With HSE06, we obtain for FeCrO2F2 (Pmm2, no. 25) a calculated layer band gap of 3.24 eV. Calculations on BaCa3I8 (R-3m, no. 166) with HSE06 yield a calculated layer band gap of 4.90 eV. With HSE06, we obtain for V3SBr4Cl3 (Cm, no. 8) a calculated layer band gap of 2.50 eV. With HSE06, we obtain for GaSe (P6_3/mmc, no. 194) a calculated layer band gap of 2.99 eV. With HSE06, we obtain for AuSBr (P2_1/c, no. 14) a calculated layer band gap of 2.11 eV. With HSE06, we obtain for CH4LiO3P (P21/c) a calculated layer band gap of 7.00 eV. With r²SCAN+rVV10, we obtain for SmHIBr (R3m, no. 160) (remark: 4f levels left out) a calculated layer band gap of 3.91 eV and a calculated layer least direct gap of 3.96 eV. Calculations on WO(SO4)2 (P2_1/c, no. 14) with HSE06 yield a calculated layer band gap of 5.45 eV.